DFT results

CoMo2Ti3 in P4/mmm / r2SCAN / formation energy from the elements -0.2 eV atom⁻¹
BaSeS3 in Pnma / HSE06 / calculated Eg 2.3 eV
InKBr4 in Pnna, tin-on-indium substitution / r2SCAN+rVV10 with HSE06 band edges / zero-phonon line energy E_ZPL for capture of a hole by the defect with charge 0 2.24 eV / structural relaxation energy after a defect of charge 0 captures a hole 1.03 eV / average phonon energy ⟨ħω⟩ for hole trapping at a defect of charge 0 16 meV / Huang–Rhys factor S (lower bound, hole capture, q = 0) 63.7 / classical barrier height Eb for nonradiative h⁺ capture at q = 0 0.35 eV / photoluminescence peak energy for radiative recombination of a valence-band hole with the defect in charge state 0 1.20 eV
Cd2HgS3 in Cc / a thermal average over PBEsol's bands (fitted to HSE06's) / conduction-band conductivity mass m*σ based on HSE06 band energies 0.147 mₑ
Ru2ErP2 in I4/mmm / r2SCAN / absorption cross section per unit volume of a small sphere in water from 400 to 700 nm 16 μm²/μm³ / absorption cross section per unit volume of a small sphere in water from 700 to 1350 nm 5.8 μm²/μm³
MgSe0.378S0.622 in F-43m, random solid solution / HSE06 / calculated band gap in the presence of spin-orbit coupling 3.95 eV / calculated bowing constant of the band gap 0.86 eV / Eg bowing b including spin-orbit effects 0.95 eV
Pb7Y2Ce in Cmmm / r2SCAN / Ce magnetic moment 1.02 μ_B
Ag3PS3 in P2_1/c / r2SCAN shifted to the HSE06 gap / calculated excess of the optical onset over the energy gap 0.33 eV / direct optical absorption onset E_onset at 10 μm⁻¹ 2.84 eV / direct contribution to the absorption coefficient at 589 nm 0.00 per μm / photovoltaic efficiency limit of a 0.5 μm film from direct optical transitions 10.3 %
Ta2ZrVGe2 in I4mm / r2SCAN+SOC / calculated Eg 0.0 eV
TbCrB4 in Pbam / r2SCAN / net magnetic moment excluding 4f moments 0.00 μB per formula unit
Li2CaNpTe4 in P2/m / r2SCAN+rVV10 / E_above_hull 71 meV per atom / cohesive energy per atom 3.85 eV atom⁻¹ / mass per unit volume 5.73 g/cc / formation enthalpy with spin-orbit coupling -1.295 eV atom⁻¹
Au8Ag2Mn in C2/m / r2SCAN / plasma energy ħω_p 6.69 eV / root-mean-square Fermi velocity 10.4 ×10⁵ m/s / ρλ 12.1 ×10⁻¹⁶ Ω m² / plasma frequency along the direction where it is lowest 6.50 eV / largest intraband plasma frequency 6.81 eV / product of resistivity and electron mean free path along the most favourable axis 11.7 ×10⁻¹⁶ Ω m²
Ni2CoTi2Si4 in P-3m1 / PBEsol / elastic tensor component C33 226.9 GPa / elastic tensor component C44 38.51 GPa / isotropic Poisson ratio (VRH) 0.362 / longitudinal wave velocity of the polycrystalline aggregate 6.747 km/s / transverse sound velocity vt of the polycrystalline aggregate 3.141 km/s / Debye temperature from elastic constants 440.7 K
CoGe2 in Cmce / r2SCAN / elastic modulus c44 80.2 GPa / elastic modulus c55 71.8 GPa / elastic modulus c66 73.0 GPa
La4SiAsTe2 in P2/m / r2SCAN+rVV10 / unscreened intraband plasma energy 3.06 eV / minimum principal-axis bare plasma energy ħω_p,min 2.89 eV / energy of the lowest-lying plasmon 0.85 eV / transparency bandwidth above the plasmon resonance 0.08 eV / solar absorptance of an opaque sample 66 % / VLT (10 nm film) 51 %
Sn3CoMn2 in Cmmm / r2SCAN / formation energy from the elements 0.0 eV atom⁻¹
Mn2LiNa3O6 in C2/m / r2SCAN+U / E_above_hull 47 meV per atom / mass per unit volume 3.95 g/cc
ScPaBa2As4 in P2/m / r2SCAN+rVV10 / E_above_hull 40 meV per atom / cohesive energy per atom 4.87 eV atom⁻¹ / mass per unit volume 6.18 g/cc / formation enthalpy with spin-orbit coupling -1.406 eV atom⁻¹
GaMnNi2 in Fm-3m / RPBE / site-resolved spin magnetic moment of Ni 0.39 μ_B / site-resolved spin magnetic moment of Mn 3.43 μ_B; vs measured: ordered moment = 0.24 μB (L2_1, for Ni, extrapolated to 0 K by fit, polarised neutron scattering), ordered moment = 3.05 μB (for Mn, 220 K, powder neutron diffraction)
Zn5Y6Si in Cmmm / r2SCAN / Bader partial charge averaged over Y sites 1.48 e / Bader partial charge averaged over Zn sites -1.37 e / Bader partial charge averaged over Si sites -2.05 e
Na2MnSnSe4 in I-4 / HSE06 / calculated Eg 2.2 eV
Ca3BiO3Cl3 in Pnma / r2SCAN / elastic modulus c44 12.9 GPa / elastic modulus c55 9.2 GPa / elastic modulus c66 20.5 GPa
SnZn2AuSr in I4mm / r2SCAN / absolute value of the nuclear quadrupole coupling constant of zinc 2.33 MHz / highest-frequency Zn NQR line 0.646 MHz / EFG Vzz (Sn) 11.0 ×10²¹ V/m² / tin electric field gradient (EFG) asymmetry parameter 0.00
Y3Cu2Si4 in C2/m / r2SCAN / elastic modulus c11 185 GPa / elastic modulus c12 62.0 GPa / elastic modulus c13 51.5 GPa / elastic modulus c22 215 GPa / elastic modulus c23 67.5 GPa / elastic modulus c33 203 GPa